## rhombohedral Bi2Sb2Se3Te3 (R3m, #160), R3m-ordered, unlike-pair fraction 20%
PET-OMat-S (machine-learned potential) results
remark: doubtful: it includes the strain energy of another functional's geometry
energy measured from that of the R-3m ordering with an unlike-pair fraction of 0%: 3.948 meV/atom